r²SCAN gives orthorhombic MnO₃Te (Pnma) a magnetic moment of 0.00 μB/formula unit.

LDA gives tetragonal NdPt₂Si₂ (I4/mmm) (remark: another spin order may be lower) a magnetic moment of 3.39 μB/formula unit.

GGA-PBEsol gives Ti6InBi (Pm-3) a magnetic moment of 0.00 μB/formula unit.

HSE gives monoclinic Ag₆AuBi₅Cl₃₆Cs₁₂ (C2/m) a magnetic moment of 0.00 μB/formula unit.

r²SCAN gives Fe2CoCu (Pmmm) (remark: another spin order may be lower) a magnetic moment of 7.15 μB/formula unit.

HISS gives tetragonal Ge₂Ni₂RuW (P4mm) (remark: another spin order may be lower) a magnetic moment of 1.98 μB/formula unit.

r²SCAN predicts that monoclinic Na₂Np₂S₆V (C2/m) has a magnetic moment of 9.00 μB/formula unit.

r²SCAN gives trigonal Ca₂Ga₂O₂Se₃ (P3̄m1) a magnetic moment of 0.00 μB/formula unit.

r²SCAN gives tetragonal InMnNi₂ (I4/mmm) a magnetic moment of 4.93 μB/formula unit.

SOGGA predicts that orthorhombic Ni₃O₂ (Cmcm) (remark: another spin order may be lower) has a magnetic moment of 2.27 μB/formula unit.

r²SCAN gives alpha-AlCaF₅ a magnetic moment of 0.00 μB/formula unit.

BEEF-vdW gives monoclinic Al₇Co₂Fe₂ (C2/m) a magnetic moment of 2.88 μB/formula unit.

HSE predicts that Ba3V4O13 (C2/c) has a magnetic moment of 0.00 μB/formula unit.

r²SCAN predicts that orthorhombic EuS₂ (Immm) (remark: another spin order may be lower) has a magnetic moment of 6.0 μB/formula unit.

r²SCAN predicts that Ni2GaS3 (Cc) has a magnetic moment of 0.00 μB/formula unit.

GGA-PBEsol predicts that cubic CoMo₃ (Pm3̄n) has a magnetic moment of 1.31 μB/formula unit.

r2SCAN+U gives Mn2V5O8 (C2/m) a magnetic moment of 3.0 μB/formula unit.

r²SCAN predicts that trigonal Cu₂LiNbS₄ (P3₁) has a magnetic moment of 0.00 μB/formula unit.

r2SCAN+rVV10 gives trigonal Se₂Y₃ (P3̄m1) a magnetic moment of 0.89 μB/formula unit.

GGA-PBEsol predicts that rhombohedral Ca₃O₆Te (R3) has a magnetic moment of 0.00 μB/formula unit.

r²SCAN gives monoclinic NaPS₃ (P2₁/m) a magnetic moment of 0.00 μB/formula unit.

r2SCAN+D4 predicts that CeAl2 (Fd-3m) has a magnetic moment of 1.07 μB/formula unit.

r²SCAN predicts that monoclinic Gd₂LuRhS₆ (P2₁/c) (remark: the magnetic order is undecided) has a magnetic moment of 0.00 μB/formula unit.

r²SCAN gives orthorhombic NiRh₃ (Pmmm) a magnetic moment of 1.65 μB/formula unit.